formula; symmetry; theory; constant-pressure heat capacity C_p at 300 K computed with the r2SCAN functional [J/(mol K)]
Ca4U2O9; Cc; r²SCAN, quasi-harmonic to first order, at constant pressure, with the electrons' part, if any; 312
platinum aluminum tantalum oxide Pt2AlTaO8; Imm2, No. 44; r²SCAN, quasi-harmonic to first order, at constant pressure, with the electrons' part, if any; 214
BeSiO3; Aem2; r²SCAN, quasi-harmonic to first order, at constant pressure; 71.0